First-principles data

PBE+D3(BJ) predicts that ordered GaTe0.5Se0.5 (P3m1, No. 156) has a cell volume V of 435.1 Å³ and a number of atoms in the cell of 16.

DFT-r2SCAN predicts that PuNiGa (P-62m, No. 189) has a cell volume (Z = 3) of 158.0 Å³.

r²SCAN+rVV10 predicts that InSb2Se (Pm, No. 6) has a cell volume V (Z = 2) of 227.9 Å³ and a volume per atom of 28.49 Å³.

DFT-r2SCAN predicts that MoSn2 (I4/mcm) has a volume of the conventional unit cell (Z = 4) of 249.4 Å³.